Simulation summary

α-AgGaO2 (space group R-3m), Cl on O's site, in equilibrium with the phases into which the crystal would decompose by r2SCAN with HSE06 band edges (remark: further charges may be stable) → formation energy in the +1 charge state with the Fermi level at the valence band maximum 1.68 eV, formation energy in the 0 charge state with the Fermi level at the valence band maximum 3.66 eV
Pd2OCl2 (space group I41/amd) by r2SCAN → average volume per atom 20 A^3/atom
rhombohedral yttrium iron boride (Y2FeB) (space group R3m, rhombohedral) by r2SCAN+rVV10 → λ_dip (reflectance) 630 nm, dip reflectance 54 %
orthorhombic ZnMoTeO6 (space group P21212, orthorhombic) by r2SCAN+rVV10 and r2SCAN → stiffness matrix element C11 178 GPa, stiffness matrix element C12 83.6 GPa, stiffness matrix element C13 36.3 GPa, stiffness matrix element C22 156 GPa, stiffness matrix element C23 19.8 GPa, stiffness matrix element C33 87.6 GPa